Calculated properties

r2SCAN+rVV10 run on rhombohedral NiVF6 in R-3, #148 finished: cell volume V (hexagonal axes) = 273.1 Å³, number of atoms in the cell = 24
PET-OMat-S (machine-learned potential) run on Nb3Mo2CrC2N4 in Cm finished: cell volume V = 255.5 Å³, number of atoms in the cell = 24
PET-MAD-S 1.6 (machine-learned potential) run on trigonal CuInS2 in P3m1, #156 finished: cell volume V (Z = 1) = 84.92 Å³
DFT-r2SCAN run on monoclinic ZrTi3GaAl3 in Pm, #6 finished: cell volume V = 133.7 Å³, number of formula units Z = 1, volume per atom = 16.72 Å³
PET-OMat-S (machine-learned potential) run on CsCl-type MnZn finished: cell volume V (2 atoms) = 27.22 Å³, volume per atom = 13.61 Å³
r2SCAN+rVV10 run on monoclinic CsAuSeS2 in C2/c, #15 finished: cell volume V (20 atoms) = 580.8 Å³
DFT-PBEsol run on rhombohedral CdSi2 in R-3m, #166 finished: cell volume V (hexagonal axes, 18 atoms) = 352.4 Å³
r2SCAN+U run on monoclinic YCu3V4O12 in C2/m, #12 finished: cell volume V (Z = 2) = 390.8 Å³, volume per atom = 9.770 Å³
rigid-ion Morse (force field) run on monoclinic ZrTi2O6 in Cm, #8 (remark: doubtful) finished: cell volume V (18 atoms) = 211.6 Å³
r2SCAN+rVV10 run on hexagonal KGeAs in P63mc, #186 finished: cell volume V = 160.6 Å³, number of formula units Z = 2
DFT (LDA) run on monoclinic ordered K0.4Li0.6I in C2/m, #12 (remark: doubtful: this method may have relaxed the cell to another structure than the given one) finished: cell volume V (20 atoms) = 613.1 Å³, volume per atom = 30.66 Å³
DFT-r2SCAN run on hexagonal Mg2PtAl in P63/mmc, #194 finished: cell volume V (8 atoms) = 141.7 Å³
DFT-r2SCAN run on rhombohedral CaNi in R-3m, #166 finished: cell volume V (hexagonal axes, 12 atoms) = 296.6 Å³
r2SCAN+U run on orthorhombic RbTiI3 in Pnma, #62 finished: cell volume V (Z = 4) = 818.8 Å³
PET-OMAD-S (machine-learned potential) run on Sc3BiTe2 in I4/mmm finished: cell volume V = 298.6 Å³, number of formula units Z = 2
DFT-r2SCAN run on tetragonal KNaAgPS4 in I-4, #82 finished: cell volume V = 379.2 Å³, number of formula units Z = 2